Calculations on a (101) slab of Zn2SiS4 (I-42m) with r2SCAN yield a H2 adsorption energy ΔE_ads in the molecular state from r2SCAN of -0.09 eV.